Computed values

| Formula | Symmetry | Method | Result |
|---|---|---|---|
| CuIrO4 | I41md, #109 | DFT (r2SCAN) | sizes of spin moments (with spin-orbit coupling, Cu) 0.75 μB |
| AgPu2F8 | C2/m | DFT (r2SCAN) | sizes of spin moments (with spin-orbit coupling, Pu) 3.82 μB; net spin moment (with spin-orbit coupling) 8.68 μB per formula unit |
| Rb2CuPuBr6 | C2/m, #12 | r2SCAN+rVV10 | sizes of spin moments (with spin-orbit coupling, Pu) 4.62 μB |
| CuNiZrTe3 | C2/m, #12 | DFT (r2SCAN) | sizes of spin moments (with spin-orbit coupling, Ni) 0.51 μB |
| Mn2NiSn3 | Cmmm, #65 | DFT (r2SCAN) | sizes of spin moments (with spin-orbit coupling, Mn) 3.40 μB |
| Ce2I3Cl3 | P-6, #174 | r2SCAN+U | sizes of spin moments (with spin-orbit coupling, Ce) 0.99 μB; net spin moment (with spin-orbit coupling) 1.98 μB per formula unit |
| AgHgNiF6 | C2/c, #15 | r2SCAN+U | sizes of spin moments (with spin-orbit coupling, Ag) 0.54 μB; sizes of spin moments (with spin-orbit coupling, Ni) 1.69 μB |
| HfNi4Ir | F-43m, #216 | DFT (r2SCAN) | sizes of spin moments (with spin-orbit coupling, Ni) 0.39 μB; sizes of spin moments (with spin-orbit coupling, Ir) 0.26 μB; net spin moment (with spin-orbit coupling) 1.43 μB per formula unit |